Compound & Symmetry & Theory & Volume of the conventional unit cell [Å³] & Number of atoms in the cell & Volume per atom [Å³] \\
\hline
AlBNP & No. 187 & CHGNet 0.3.0+D3(BJ) (machine-learned potential) & 61.14 & 4 & 15.28 \\